Computed values

compound, symmetry, theory, result
Cs4Br3I, Cmmm, BEEF-vdW, cell volume (16 atoms) 874.3 Å³
Mg2Cd2S3Te, Cmmm, PBEsol, cell volume (16 atoms) 331.5 Å³
LaHg3P3, P6_3/mmc, r²SCAN, cell volume (14 atoms) 340.8 Å³
AgSn4, Ccce, HSE06, cell volume 512.2 Å³; number of atoms in the cell 20; volume per atom 25.61 Å³
SrCaTi2O6, Cmcm, r²SCAN, cell volume 462.0 Å³; number of formula units Z 4; volume per atom 11.55 Å³
Mg2NiCd, Fm-3m, HSE06, cell volume (Z = 4) 274.1 Å³
CdHgTe2, Pmc2_1, PBEsol, cell volume 275.2 Å³; number of formula units Z 2; volume per atom 34.40 Å³
VMoB4, Pmmm, MACE-MPA-0 (machine-learned potential), cell volume (Z = 1) 49.75 Å³
CdSn3Se4, P4/mmm, PBEsol, cell volume (Z = 1) 202.8 Å³
SnSi3, R3m, RPBE, "cell volume (hexagonal axes, 12 atoms) 296.4 Å³; volume per atom 24.70 Å³"
BaCuSi3, I4mm, r²SCAN, cell volume 193.5 Å³; number of atoms in the cell 10
Sc2GaAlN4, Cm, SevenNet-l3i5 (machine-learned potential), cell volume 167.8 Å³; number of formula units Z 2